Simulation summary

Task: estimate the r2SCAN+rVV10 result for P63/mmc AlTi4N3(0001) on R-3m MgAl2Se4(0001).
Answer: shortest distance across 2.47 Å and interface dipole 1.30 eV

Q: What does r2SCAN+rVV10 give for a cubic YPd$_3$ (100)/orthorhombic Cs$_2$S$_3$ (110) stack?
A: The shortest distance across is 2.28 Å and the interface dipole is 1.68 eV.

Task: estimate the r2SCAN+rVV10 result for a L12 NbRh$_3$ (100)/skutterudite IrAs$_3$ (100) stack.
Answer: shortest distance across 2.31 Å and interface dipole -0.39 eV

Task: estimate the r2SCAN+rVV10 result for a δ-NbN (100)/rhombohedral Sr$_2$NI (10$\bar{1}$4) stack.
Answer: shortest distance across 1.93 Å and interface dipole 1.21 eV

Task: estimate the r2SCAN+rVV10 result for a cubic Si (111)/hexagonal MoSe$_2$ (0001) stack.
Answer: shortest distance across 2.58 Å

Task: estimate the r2SCAN+rVV10 result for Pnma Co2Si(100) on P63mc CdS(11-20).
Answer: shortest distance across 2.17 Å and interface dipole -0.499 eV

Q: What does r2SCAN+rVV10 give for a cubic HfN (100)/rhombohedral BaTiO$_3$ (11$\bar{2}$0) stack?
A: The shortest distance across is 1.98 Å and the interface dipole is -1.36 eV.

Task: estimate the r2SCAN+rVV10 result for P63/mmc Cr2AlC(0001) on P21/m PbTi3O7(001).
Answer: shortest distance across 1.83 Å and interface dipole 0.18 eV